Computed values

PdSb in P63/mmc, on the lattice of NiSb / DFT-PBE / computed band gap 0.0 eV [experimental value: unstrained PdSb (B8_1, P63/mmc): band gap = 0 eV (a metal, no gap)]